Computed values

Q: What does DFT (r2SCAN) give for RbCrO₃Cl in P2₁/c?
A: The average electron effective mass is 11.00 m0.

Q: What does HISS give for the (100) surface of Sc₄SbTe₃ in I4/mmm (film 5.8 angstroms in thickness)?
A: The theoretical band-gap energy is 0.0 eV.

Q: What does DFT (r2SCAN) give for Sr₂CuIrO₆ in I4/m?
A: The K/G is 2.51, the speed of sound (longitudinal) is 5.46 km/s, the transverse acoustic velocity is 2.79 km/s, the mean sound velocity v_m is 3.12 km/s, the characteristic Debye temperature Θ is 403 K and the minimum lattice contribution to the thermal conductivity is 1.2 W m-1 K-1.

Q: What does DFT (r2SCAN) give for Rh2PtInB in P4/mmm?
A: The bulk modulus is 211 GPa.